Calculated properties

2H-WSe2 (P63/mmc), neutral W vacancy
functional: r2SCAN+rVV10 with the RPA's correction
V_W formation energy (RPA-corrected): 5.90 eV